First-principles data

crystal  space group  case  functional  remark  result
CsNi27Sn9Te18  P-6m2  -  r2SCAN+rVV10  -  fractional area of the dominant set of symmetry-equivalent faces on the Wulff polyhedron 61 %; elongation ratio of the Wulff shape 1
BaMg4In2  P42/mnm  -  r²SCAN  -  zz component of the Ba electric-field-gradient tensor in its principal axis system -2.38 ×10²¹ V/m²; Ba quadrupolar asymmetry parameter η_Q 0.29; Ba quadrupolar coupling magnitude 13.6 MHz; highest pure quadrupole resonance frequency of barium 6.87 MHz; zz component of the Mg electric-field-gradient tensor in its principal axis system 0.70 ×10²¹ V/m²; Mg quadrupolar asymmetry parameter η_Q 0.39
Mg2HgZn5Se8  P3m1  +3% uniaxial strain along [11-20], other dimensions held  GGA-PBEsol  -  minimum optical phonon frequency ω_min at the Γ point (imaginary modes negative) 16.96 cm^-1
Ti3Ni2Si4  C2/m  -  GGA-PBEsol  -  near-Fermi-level density of states (DOS, window half-width ≈ 0.4 eV) 0.507 states/eV per atom
KTlZn2F6  Fm-3m  -  HSE06+BSE  -  binding energy E_b of the lowest-energy direct exciton 1.236 eV; energy of the lowest optically active exciton 5.438 eV; BSE refractive index at 589 nm 1.801
Lu2Si2O7  P21/c  conduction electrons  r2SCAN + spin-orbit coupling  -  thermopower S with 1e+18 carriers/cm³ at 300 K -396 uV/K; thermopower S with 1e+19 carriers/cm³ at 300 K -206 uV/K; thermopower S with 1e+20 carriers/cm³ at 300 K -65 uV/K
In2Al2SbAs3  P-4m2  -  GGA-PBEsol  doubtful: the gap is so narrow that the bands may be inverted  hole effective mass (harmonic mean over directions) 0.075 m₀
MgPdAuZn  F-43m  -  r²SCAN  -  shortest Mg–Au bond length 2.72 Å; shortest Mg–Pd bond length 2.72 Å; shortest Pd–Zn bond length 2.72 Å
C5H5CuN6O  P21/c  -  r2SCAN+rVV10  -  E_hull 271 meV/atom; cohesion energy 4.80 eV atom⁻¹; ρ 2.11 g/cc
CaYCu4  Immm  -  r²SCAN  -  average volume per atom 18.8 Å³ per atom
Cr3GeC  Cmcm  double counting: fixed, bands: pbesol, kelvin: 600  PBEsol+DMFT at 600 K with a fixed double counting, paramagnetic  -  charge gap of the paramagnetic DMFT solution 0.0 eV; m*/m_band (DMFT) 2.10; linear specific-heat coefficient γ (DMFT, per f.u.) 32.6 mJ/(mol K²); largest persistent on-site moment along one axis in the paramagnetic DMFT solution 1.20 μB; maximum instantaneous local moment along a single axis (DMFT) 2.31 μB
CH4FrN3  Pnma  -  r2SCAN+rVV10  -  E_form -0.39 eV atom⁻¹
TiSSe  I212121  -  GGA-PBEsol  -  E_form -0.91 eV atom⁻¹
germanium-arsenic-antimony-selenium glass (25 at.% Ge, 14 at.% As, 17 at.% Sb and 44 at.% Se)  -  -  r2SCAN+rVV10  a learned potential made the glass  mass density 4.92 g/cc
BiCuOTe  P4/nmm  holes in the valence band  HSE06 + spin-orbit coupling  -  thermopower S with 1e+18 carriers/cm³ at 300 K 439 uV/K; thermopower S with 1e+19 carriers/cm³ at 300 K 338 uV/K; thermopower S with 1e+20 carriers/cm³ at 300 K 179 uV/K; thermopower S with 1e+21 carriers/cm³ at 300 K 55 uV/K
InAs (110) (F-43m)/ZnSnAs2 (110) (I-42d) interface  -  -  r2SCAN+rVV10  -  work of separation 1.48 J/m²; distance between the closest film and substrate atoms 2.43 Å; interface dipole barrier -0.13 eV